With r2SCAN, we obtain for AuIn in Pm a volume of the unit cell of 217.0 Å³, a number of formula units Z of 5 and a volume per atom of 21.70 Å³.
With r²SCAN+rVV10, we obtain for LiCa in Pm3̄m a volume of the unit cell of 63.78 Å³ and a number of atoms in the cell of 2.
Calculations on RuC₂ in Pmmn with HSE06 yield a volume of the unit cell of 52.18 Å³ and a number of formula units Z of 2.
With AM05, we obtain for PdCu₃ in Cmcm a volume of the unit cell (16 atoms) of 196.2 Å³.
With r2SCAN, we obtain for W₃Mn₂B₄ in Imm2 a volume of the unit cell of 186.1 Å³ and a number of formula units Z of 2.
With PET-OMat-S (machine-learned potential), we obtain for InBP2 in P-4m2 a volume of the unit cell (Z = 1) of 72.18 Å³.
With PBEsol, we obtain for CsRb₃Cu₂Sn₂ in Pm a volume of the unit cell of 306.3 Å³, a number of formula units Z of 1 and a volume per atom of 38.29 Å³.
Calculations on Al₅N₂PSbAs in Cm with PBEsol yield a volume of the unit cell of 328.8 Å³ and a number of atoms in the cell of 20.